Within PET-MAD-S 1.6 (machine-learned potential), HfZrAs₂S₂ (Imm2) is found to have a volume of the unit cell of 231.4 Å³, a number of formula units Z of 2 and a volume per atom of 19.29 Å³.
Within DFT-PBEsol, Fr3HF2 (P-3m1) is found to have a volume of the unit cell (Z = 1) of 176.7 Å³.
C₆H₄BClF₃NO₂ (C2/c) was studied in r²SCAN+D3(BJ)-ATM, where its volume of the unit cell equals 1699 Å³, its number of formula units Z equals 8 and its volume per atom equals 11.80 Å³.
Within r²SCAN+rVV10, HfTe₂ (P3̄m1) is found to have a volume of the unit cell (Z = 1) of 92.66 Å³ and a volume per atom of 30.89 Å³.
Within DFT-r2SCAN, CaRuRh (Cmcm) is found to have a volume of the unit cell of 422.4 Å³ and a number of atoms in the cell of 24.
Within AM05, Au2MgSiSe2Te2 (C2) is found to have a volume of the unit cell of 431.3 Å³ and a number of formula units Z of 2.
Within DFT-r2SCAN, CaTaO₂N (Pmc2₁) is found to have a volume of the unit cell (Z = 4) of 245.4 Å³.
Within DFT-r2SCAN, ZnCS₃ (R3̄c) is found to have a volume of the unit cell (hexagonal axes, 30 atoms) of 517.2 Å³.
Na₂SnBi₅ (I4/mmm) was studied in MACE-MPA-0 (machine-learned potential), where its volume of the unit cell equals 481.5 Å³, its number of atoms in the cell equals 16 and its volume per atom equals 30.09 Å³.
La₃BiO₆ (P3m1) was studied in DFT-r2SCAN, where its volume of the unit cell (Z = 1) equals 162.1 Å³.
Within SevenNet-l3i5 (machine-learned potential), MgRu₂CoC (P4/mmm) is found to have a volume of the unit cell of 62.09 Å³, a number of atoms in the cell of 5 and a volume per atom of 12.42 Å³.
Sn2NbSe2Te4 (P3m1) was studied in rev-vdW-DF2, where its volume of the unit cell (9 atoms) equals 252.6 Å³.
Cu₄BN₂Cl (P4/mmm) was studied in DFT-PBEsol, where its volume of the unit cell (Z = 1) equals 94.60 Å³.
K₂NaOI (P4/mmm) was studied in SevenNet-l3i5 (machine-learned potential), where its volume of the unit cell equals 141.0 Å³ and its number of atoms in the cell equals 5.
Mg₄Ga₄PN₃ (I4mm) was studied in DFT-PBEsol, where its volume of the unit cell (Z = 2) equals 345.5 Å³.
YPd₂Sn₂ (P4/nmm) was studied in HSEsol, where its volume of the unit cell (Z = 2) equals 209.3 Å³.